Mn4VTa3 (P4/mmm) by r2SCAN -> mean Bader effective charge QB of Ta 0.64 e, mean Bader effective charge QB of V 0.65 e, mean Bader effective charge QB of Mn -0.64 e
Ag2CePbBr8 (P-1) by r2SCAN+rVV10 -> mean Bader effective charge QB of Ag 0.51 e, mean Bader effective charge QB of Pb 1.21 e, mean Bader effective charge QB of Ce 2.03 e, mean Bader effective charge QB of Br -0.53 e
Ag3Na2Cl8 (C2/m) by r2SCAN+rVV10 -> mean Bader effective charge QB of Na 0.89 e, mean Bader effective charge QB of Ag 0.84 e, mean Bader effective charge QB of Cl -0.54 e
Ti2RuIr (P4/mmm) by r2SCAN -> mean Bader effective charge QB of Ti 1.50 e, mean Bader effective charge QB of Ru -1.34 e, mean Bader effective charge QB of Ir -1.66 e
Sn4O9P2 (P2_1/c) by r2SCAN -> mean Bader effective charge QB of Sn 1.46 e, mean Bader effective charge QB of P 3.87 e, mean Bader effective charge QB of O -1.51 e
NaGd2RuO6 (P21/c) by r2SCAN -> mean Bader effective charge QB of Na 0.86 e, mean Bader effective charge QB of Gd 2.17 e, mean Bader effective charge QB of Ru 2.10 e, mean Bader effective charge QB of O -1.22 e
LaK2Br5 (Pnma) by r2SCAN+rVV10 -> mean Bader effective charge QB of K 0.85 e, mean Bader effective charge QB of La 2.02 e, mean Bader effective charge QB of Br -0.74 e
CoNb (Pnma) by r2SCAN -> mean Bader effective charge QB of Nb 0.94 e, mean Bader effective charge QB of Co -0.94 e
BiIn2Sr (P4/mmm) by r2SCAN+rVV10 -> mean Bader effective charge QB of Sr 1.30 e, mean Bader effective charge QB of In -0.21 e, mean Bader effective charge QB of Bi -0.88 e
TeO2 (C2/c) by r2SCAN+rVV10 -> mean Bader effective charge QB of Te 2.42 e, mean Bader effective charge QB of O -1.21 e
V3O5F (Amm2) by r2SCAN+U -> mean Bader effective charge QB of V 2.16 e, mean Bader effective charge QB of O -1.14 e, mean Bader effective charge QB of F -0.78 e
1T-TiSeS by r2SCAN+rVV10 -> mean Bader effective charge QB of Ti 1.78 e, mean Bader effective charge QB of Se -0.80 e, mean Bader effective charge QB of S -0.97 e
Mn3SiN (Cmcm) by r2SCAN -> mean Bader effective charge QB of Mn 0.75 e, mean Bader effective charge QB of Si -0.71 e, mean Bader effective charge QB of N -1.55 e
Ir2VTa5 (P-4m2) by r2SCAN -> mean Bader effective charge QB of Ta 0.77 e, mean Bader effective charge QB of V 0.84 e, mean Bader effective charge QB of Ir -2.35 e
C10H20N2O6 (P21/c) by r2SCAN+rVV10 -> mean Bader effective charge QB of C 0.67 e, mean Bader effective charge QB of H 0.15 e, mean Bader effective charge QB of O -1.22 e, mean Bader effective charge QB of N -1.15 e
Ba2Te2S5 (P-1) by r2SCAN+rVV10 -> mean Bader effective charge QB of Ba 1.52 e, mean Bader effective charge QB of Te 0.78 e, mean Bader effective charge QB of S -0.92 e
Al2AuCu2PtSc2 (P-4m2) by r2SCAN -> mean Bader effective charge QB of Sc 1.60 e, mean Bader effective charge QB of Pt -2.52 e, mean Bader effective charge QB of Cu -0.64 e, mean Bader effective charge QB of Au -2.10 e, mean Bader effective charge QB of Al 1.36 e
IrRb3F7 (Cm) by r2SCAN -> mean Bader effective charge QB of Rb 0.91 e, mean Bader effective charge QB of Ir 2.14 e, mean Bader effective charge QB of F -0.70 e
VAgNa4Cl8 (Cmmm) by r2SCAN+U+rVV10 -> mean Bader effective charge QB of Na 0.88 e, mean Bader effective charge QB of Ag 0.61 e, mean Bader effective charge QB of V 1.77 e, mean Bader effective charge QB of Cl -0.74 e
InZnZr6 (Pm-3) by r2SCAN -> mean Bader effective charge QB of Zr 0.51 e, mean Bader effective charge QB of Zn -1.47 e, mean Bader effective charge QB of In -1.62 e
Zn3Cu2Sc3 (P-62m) by r2SCAN -> mean Bader effective charge QB of Sc 1.53 e, mean Bader effective charge QB of Cu -1.26 e, mean Bader effective charge QB of Zn -0.69 e
Ag2InBS4 (I-4) by r2SCAN -> mean Bader effective charge QB of Ag 0.43 e, mean Bader effective charge QB of In 1.33 e, mean Bader effective charge QB of B 1.63 e, mean Bader effective charge QB of S -0.96 e
Cu8Sc (I4/mmm) by r2SCAN -> mean Bader effective charge QB of Sc 1.56 e, mean Bader effective charge QB of Cu -0.20 e
AgLaSbO (P4/nmm) by r2SCAN -> mean Bader effective charge QB of La 1.99 e, mean Bader effective charge QB of Ag -0.03 e, mean Bader effective charge QB of Sb -0.60 e, mean Bader effective charge QB of O -1.36 e